Simulation summary

Q: What does HSE06 with spin–orbit coupling give for electrons in brannerite-type CdV2O6 in C2/m?
A: The peak relaxation-time-normalized power factor at 300 K is 25 ×10¹⁰ W/(m K² s), the peak relaxation-time-normalized power factor at 600 K is 41 ×10¹⁰ W/(m K² s) and the peak relaxation-time-normalized power factor at 900 K is 45 ×10¹⁰ W/(m K² s).

Q: What does HSE06 with spin–orbit coupling give for electrons in spinel Y2MgS4 in Fd-3m?
A: The (S²σ/τ)_max at T = 600 K subject to abs(S) ≥ 100 μV/K is 7.2 ×10¹⁰ W/(m K² s) and the (S²σ/τ)_max at T = 900 K subject to abs(S) ≥ 100 μV/K is 15 ×10¹⁰ W/(m K² s).

Task: estimate the HSE06 with spin–orbit coupling result for conduction-band electrons in tetragonal Sr₄Bi₂O in I4/mmm.
Answer: (S²σ/τ)_max at T = 300 K subject to abs(S) ≥ 100 μV/K 2.4 ×10¹⁰ W/(m K² s), (S²σ/τ)_max at T = 600 K subject to abs(S) ≥ 100 μV/K 7.4 ×10¹⁰ W/(m K² s) and (S²σ/τ)_max at T = 900 K subject to abs(S) ≥ 100 μV/K 26 ×10¹⁰ W/(m K² s)

Q: What does HSE06 with spin–orbit coupling give for electrons in RbNaS in P4/nmm?
A: The peak relaxation-time-normalized power factor at 300 K is 2.2 ×10¹⁰ W/(m K² s), the peak relaxation-time-normalized power factor at 600 K is 6.2 ×10¹⁰ W/(m K² s) and the peak relaxation-time-normalized power factor at 900 K is 11 ×10¹⁰ W/(m K² s).